Compound & Symmetry & Theory & Remark & Result \\
\hline
intermetallic CaMg$_2$Bi$_2$ & #164 & r2SCAN + SOC & The undoped crystal's own electrons and holes change the coefficient by 10 μV/K or more up to 10¹⁸ per cm³ at 600 K and up to 10¹⁹ at 900 K, and the second set's often at heavier doping and lower temperature too. Those values hang on the gap, and on giving electrons and holes the same relaxation time. r2SCAN usually makes a gap too narrow. HSE06 gives these bands a gap of 0.51 eV & undoped Seebeck coefficient (300 K) 80 μV/K; undoped Seebeck coefficient (600 K) -44 μV/K; undoped Seebeck coefficient (900 K) -62 μV/K \\
cesium cadmium palladium fluoride CsCdPdF$_5$ & #74 & r2SCAN & - & energy above hull 20 meV/atom; cohesive energy 3.54 eV/atom; density 5.19 g/cm³ \\
Li6FeH8 & Fm-3m & r2SCAN & - & density 1.48 g/cm³; energy above competing phases 21 meV/atom; cohesive energy 2.59 eV/atom \\
intermetallic Mg$_{14}$ZnIn & #123 & r2SCAN & - & interband ε2 (0.5 eV) 118; interband ε2 (0.75 eV) 84; interband ε2 (1 eV) 52; interband ε2 (1.25 eV) 38; interband ε2 (1.5 eV) 21; interband ε2 (2 eV) 9.1 \\